- Mn2PtO6 (P321): r²SCAN+U stiffness matrix element C$_{11}$ 403 GPa, stiffness matrix element C$_{12}$ 152 GPa, stiffness matrix element C$_{13}$ 165 GPa, stiffness matrix element C$_{33}$ 279 GPa, stiffness matrix element C$_{44}$ 156 GPa, stiffness matrix element C$_{14}$ 10.7 GPa
- V$_{0.75}$Mn$_{0.25}$B$_{2}$ (P6/mmm), random substitutional alloy: r2SCAN meta-GGA ⟨d$_{NN}$(V–B)⟩ 2.30 Å, ⟨d$_{NN}$(Mn–B)⟩ 2.30 Å
- PbSnTe$_{2}$ (R3m): r²SCAN+rVV10 nearest-neighbour bond length d(Sn–Te) 3.03 Å, nearest-neighbour bond length d(Pb–Te) 3.10 Å
- La2ScGaO6 (P21/c): r2SCAN meta-GGA V$_{zz}$(La) -12.0 ×10²¹ V/m², La-site field-gradient asymmetry parameter 0.26, abs(C$_{Q}$) for La 59.6 MHz, highest-frequency La NQR line 12.7 MHz, V$_{zz}$(Sc) -0.52 ×10²¹ V/m², Sc-site field-gradient asymmetry parameter 0.63
- Hg$_{2}$CaGe (Fm-3m): vdW-DF-C09 (remark: doubtful: the cell is unstable against strain in DFT) stiffness matrix element C11 57.73 GPa, stiffness matrix element C12 62.92 GPa, stiffness matrix element C44 -2.24 GPa
- LaY$_{3}$Al$_{4}$O$_{12}$ (R32): HSE06 hybrid DFT calculated bandgap 6.51 eV
- Ni$_{8}$Pt$_{3}$Ga (Cm): r2SCAN meta-GGA magnetization M 0.53 μB per atom
- Cu2ZnSiS4 (Pmn21): r2SCAN meta-GGA shear modulus 38 GPa, modulus of elasticity 101 GPa
- Rh$_{2}$Hf$_{3}$O$_{9}$ (C2/c): r2SCAN meta-GGA bulk modulus B 200 GPa
- AgMnCr$_{4}$Se$_{8}$ (F-43m), 600 K: r2SCAN meta-GGA median heat-carrier MFP 54 nm, median velocity of the phonons responsible for heat conduction 1.9 km s⁻¹, median phonon lifetime (heat-carrying modes) 19 ps
- YZr$_{5}$O$_{12}$ (P1): r2SCAN meta-GGA effective valence band density of states (300 K) 1.3e+20 cm^-3, spacing between the uppermost valence band and the next one of like spin 0.11 eV, depth of the opposite-spin valence-band top below the VBM 0.07 eV
- CaLaC$_{4}$ (C2/m): r2SCAN meta-GGA C$_{abs}$/V of a small sphere in water (400–700 nm) 13 μm²/μm³, C$_{abs}$/V of a small sphere in water (700–1350 nm) 38 μm²/μm³